DFT (r2SCAN) gives hexagonal Ti5P3 in No. 193 a volume of the conventional unit cell (Z = 2) of 231.2 Å³. MACE-MPA-0 (machine-learned potential) predicts that InAlB2Sb4 in I-42m (remark: doubtful: it relaxed to a cell whose proportions differ from the given one's by over 8%) has a volume of the conventional unit cell of 395.6 Å³ and a number of atoms in the cell of 16. hybrid DFT (HSE06) predicts that trigonal Al2AsSb in No. 156 has a volume of the conventional unit cell of 208.4 Å³ and a number of formula units Z of 2. DFT (r2SCAN) predicts that monoclinic WMoNbZr3N6 in No. 8 has a volume of the conventional unit cell (24 atoms) of 275.7 Å³ and a volume per atom of 11.49 Å³. DFT (r2SCAN) predicts that triclinic AlLuIn2Se5S in No. 1 has a volume of the conventional unit cell of 241.4 Å³, a number of atoms in the cell of 10 and a volume per atom of 24.14 Å³. DFT (PBEsol) gives monoclinic Sc5CoSe5 in No. 12 a volume of the conventional unit cell (22 atoms) of 456.5 Å³. Stillinger-Weber (force field) gives CdZnSeTe in R3m a volume of the conventional unit cell (hexagonal axes) of 334.0 Å³, a number of formula units Z of 3 and a volume per atom of 27.83 Å³. r²SCAN+rVV10 predicts that rhombohedral Au2CsP in No. 166 has a volume of the conventional unit cell (hexagonal axes, 24 atoms) of 805.2 Å³ and a volume per atom of 33.55 Å³. r²SCAN+SOC gives hexagonal Zn3PdY3Si2 in No. 189 a volume of the conventional unit cell (Z = 1) of 172.5 Å³. DFT (r2SCAN) predicts that tetragonal V2MnO6 in No. 139 has a volume of the conventional unit cell of 1007 Å³, a number of formula units Z of 4 and a volume per atom of 27.96 Å³. r²SCAN+U gives monoclinic AuMnF5 in No. 15 a volume of the conventional unit cell of 424.2 Å³, a number of atoms in the cell of 28 and a volume per atom of 15.15 Å³. DFT (r2SCAN) gives rhombohedral Ti2HfN2 in No. 166 a volume of the conventional unit cell (hexagonal axes) of 182.2 Å³ and a number of atoms in the cell of 15.